Task: estimate the HSE06 + spin-orbit coupling result for the potassium platinum selenide KPt$_{2}$Se$_{3}$ (R$\bar{3}$m).
Answer: σ$_{a}$/τ (undoped, 900 K) 0.0022 ×10¹⁸ per Ω m s and c-axis electrical conductivity per relaxation time σ/τ of the undoped material at 900 K 0.0012 ×10¹⁸ per Ω m s